First-principles data

orthorhombic WOsLiO6 (Cmmm) / r2SCAN / unit cell volume (Z = 4): 391.7 Å³ / volume per atom: 10.88 Å³
monoclinic Np2LaTl3Te6 (C2/m) / r²SCAN+rVV10 / unit cell volume: 869.8 Å³ / number of formula units Z: 2
tetragonal Ir8Cr (I4/mmm) / SevenNet-0 (machine-learned potential) / unit cell volume: 256.9 Å³ / number of formula units Z: 2
tetragonal Co4Ge (I4/m) / r2SCAN / unit cell volume: 114.0 Å³ / number of formula units Z: 2
triclinic Y13Lu3O24 (P1) / r2SCAN / unit cell volume: 589.6 Å³ / number of formula units Z: 1 / volume per atom: 14.74 Å³
orthorhombic BiLi2K (Pmmn) / PBEsol+D3 / unit cell volume: 217.6 Å³ / number of formula units Z: 2 / volume per atom: 27.20 Å³
Sr2OsC2 (P-3m1) / r2SCAN / unit cell volume: 106.7 Å³ / number of formula units Z: 1
rhombohedral barium metatitanate (BaTiO3) (R3m) / r2SCAN / unit cell volume (hexagonal axes): 403.1 Å³ / number of atoms in the cell: 15 / volume per atom: 26.87 Å³
orthorhombic CdYCsSe3 (Cmcm) / HSE06 / unit cell volume: 777.5 Å³ / number of atoms in the cell: 24 / volume per atom: 32.39 Å³
orthorhombic Cu5Ni5Y2 (Pmmm) / r2SCAN / unit cell volume: 165.4 Å³ / number of atoms in the cell: 12
tetragonal BeMg3N2O (P4/mmm) / MACE-MPA-0+D3(BJ) (machine-learned potential) / unit cell volume: 70.27 Å³ / number of atoms in the cell: 7 / volume per atom: 10.04 Å³
orthorhombic MoTaW2 (Ama2) / PBE / unit cell volume: 270.4 Å³ / number of formula units Z: 4
monoclinic SnCo (P2_1/m) / r²SCAN+rVV10 / unit cell volume: 62.59 Å³ / number of atoms in the cell: 4
Li2FeTeO6 (P-1) / r²SCAN+U / unit cell volume: 98.10 Å³ / number of atoms in the cell: 10
orthorhombic AgRu5MoW (Amm2) / PBEsol / unit cell volume (16 atoms): 225.7 Å³
monoclinic V3MgO9 (C2/c) / r2SCAN / unit cell volume: 827.3 Å³ / number of formula units Z: 4
ZrTi2Cr2N5 (R3m) / SevenNet-l3i5 (machine-learned potential) / unit cell volume (hexagonal axes, 30 atoms): 291.6 Å³
cubic Rh3Fe5 (Im-3m) / PBE / unit cell volume (Z = 2): 211.0 Å³ / volume per atom: 13.19 Å³
PtAl (Pmmn) / HSE12s / unit cell volume: 58.95 Å³ / number of atoms in the cell: 4
tetragonal PdSc2Mg2 (I4/mmm) / OFR2 / unit cell volume: 207.4 Å³ / number of atoms in the cell: 10
monoclinic InHg2AgSe2S2 (Cm) / LDA / unit cell volume (Z = 2): 409.4 Å³
norsethite MgBaC2O6 (R-3m) / r2SCAN / unit cell volume (hexagonal axes, 30 atoms): 362.7 Å³ / volume per atom: 12.09 Å³
triclinic Cs2PSe5 (P-1) / r²SCAN+rVV10 / unit cell volume (Z = 2): 553.9 Å³ / volume per atom: 34.62 Å³
YC (F-43m) / PBEsol / unit cell volume (Z = 4): 156.6 Å³ / volume per atom: 19.57 Å³